1. Bi₂MgTiO₆ (P1): DFT (r2SCAN) computed least direct gap with spin-orbit coupling 2.87 eV
2. CaAgAs (P4/nmm): DFT (r2SCAN) electron effective mass 0.07 m_e
3. CeTe (Fm-3m): r2SCAN+rVV10 formation energy -1.69 eV/atom [measured: formation enthalpy = -72 kcal/mol, or -1.56 eV/atom (298 K)]
4. Sr3Ga3TaSi2O14 (P321): DFT (r2SCAN) (remark: signs depend on the cell's orientation) ions' part of the Pockels coefficient (r11) 0.03 pm/V, ions' part of the Pockels coefficient (r41) -0.30 pm/V
5. C₁₂H₁₃N₃S (P1̄): r2SCAN+rVV10 shifted to the HSE06 gap onset of direct absorption at 1 per μm 3.70 eV, computed onset above band gap 0.05 eV, onset of direct absorption at 10 per μm 3.77 eV, direct absorption at 589 nm 0.00 per μm, efficiency of an ideal solar cell 0.5 μm thick by direct absorption 0.6 %
6. LaScIn₄ (P6/mmm): SevenNet-0 (machine-learned potential) shear modulus (Hill average) 8.66 GPa, Young's modulus (Hill average) 24.54 GPa, elastic constant C11 70.34 GPa, elastic constant C12 59.31 GPa, elastic constant C13 40.42 GPa, elastic constant C33 49.12 GPa
7. K₄EuP₂S₈ (Ibam), at 300 kelvin: r2SCAN+rVV10 lattice thermal conductivity (a) 0.58 W/(m K), lattice thermal conductivity (b) 0.39 W/(m K), lattice thermal conductivity (c) 0.73 W/(m K)
8. RaFe₂Se₄ (I4/m), at 600 kelvin: r2SCAN+rVV10 median speed (heat carriers along the best direction) 1.4 km/s, median lifetime (heat carriers along the best direction) 1.2 ps
9. Ag₂V₂O₇ (C2/c): DFT (r2SCAN) mean Bader basin volume (Ag) 18.1 Å³, mean Bader basin volume (V) 7.8 Å³, mean Bader basin volume (O) 16.7 Å³
10. La3SbN (Cmmm): r2SCAN+rVV10 plasma frequency 2.73 eV, rms Fermi velocity 3.51 ×10⁵ m/s, resistivity times mean free path 24.6 ×10⁻¹⁶ Ω m², lowest plasma frequency 2.02 eV, highest plasma frequency 3.47 eV, resistivity times mean free path along best axis 15.5 ×10⁻¹⁶ Ω m²
11. xenotime YPO₄: DFT (r2SCAN) field gradient Vzz (Y) -2.85 ×10²¹ V/m², field gradient's asymmetry (Y) 0.00, field gradient Vzz (P) -0.88 ×10²¹ V/m², field gradient's asymmetry (P) 0.00, field gradient Vzz (O) 9.00 ×10²¹ V/m², field gradient's asymmetry (O) 0.15
12. VMoSe₃Te (P3m1): TM (remark: doubtful: it includes the strain energy of another functional's geometry) formation energy -0.64 eV/atom
13. DyMoB₄ (Pbam): DFT (r2SCAN) shear modulus 202 GPa, Young's modulus 466 GPa, Poisson ratio 0.15, density 7.92 g/cm³, hydrostatic bulk modulus 224 GPa, universal anisotropy index 0.05
14. Ag₂VO₂(AsO₄) (P1̄): DFT (r2SCAN) field gradient Vzz (V) -4.36 ×10²¹ V/m², field gradient's asymmetry (V) 0.26, quadrupole coupling size (V) 5.49 MHz, highest NQR line (V) 1.17 MHz, field gradient Vzz (As) -2.02 ×10²¹ V/m², field gradient's asymmetry (As) 0.80
15. β-MoO₃ (P2₁/c), electron transport: HSE06 + SOC highest power factor over relaxation time (300 K) 27 ×10¹⁰ W/(m K² s), highest power factor over relaxation time (600 K) 54 ×10¹⁰ W/(m K² s), highest power factor over relaxation time (900 K) 78 ×10¹⁰ W/(m K² s)
16. CoMnV4O12 (P1): r2SCAN+U effective density of valence states at 300 K 9.7e+20 per cm³, distance to the next valence band of its spin 0.05 eV, distance to the valence top of the other spin 0.55 eV
17. CuCo₄InSe₈ (F4̄3m): hybrid DFT (HSE06) computed band gap 0.88 eV
18. Rh₈Sn (I4/mmm): DFT (r2SCAN) unscreened plasma energy of free electrons 4.53 eV, least unscreened plasma energy over polarisations 4.37 eV, lowest plasmon 21.83 eV, plasmonic quality −ε1/ε2 at 633 nm 0.72, sunlight absorbed by an opaque piece 23 %, daylight through a 10 nm film 14 %
19. HfNiSi2 (P4/nmm): WC density of states within about 0.2 eV of the Fermi level 0.585 states/eV per atom
20. MgHgSnS₄ (Imma): r2SCAN + SOC valence spin splitting 0.00 meV, valence spin splitting coefficient α 0.00 eV Å, conduction spin splitting 0.00 meV, conduction spin splitting coefficient α 0.00 eV Å
21. Pr₃WO₆(BO₃) (P6₃): DFT (r2SCAN) (remark: without LO-TO splitting) highest zone-center phonon 1307 cm-1
22. Sc₃GaC (P6₃/mmc), fixed Sc₃GaO cell: DFT (r2SCAN) mean distance to the nearest neighbour 2.358 Å, mean distance from the C site to its 6 nearest neighbours 2.182 Å
23. cubic ScPt₃(100) grown on cubic Y₃Al₅O₁₂(100): r2SCAN+rVV10 (remark: this method failed a lab check: work of separation) work of separation 1.76 J/m²
24. Sr2Cu(PO4)2 (C2/m): DFT (r2SCAN) mean on site force constant (Sr) 109 N/m, mean on site force constant (Cu) 238 N/m, mean on site force constant (P) 1013 N/m, mean on site force constant (O) 330 N/m